LaCoB5O10 (No. 14) was studied in r2SCAN+U (on a learned potential's structures, which DFT didn't relax again where its forces were small, with any size correction from that potential's own relaxations), where its lowest energy barrier for long-range migration of interstitial Cu equals 1.363 eV. Within r2SCAN (on a learned potential's structures, which DFT didn't relax again where its forces were small, with any size correction from that potential's own relaxations), Ba2YBiO6 (R-3) is found to have a lowest energy barrier for long-range migration of interstitial Cu of 1.21 eV.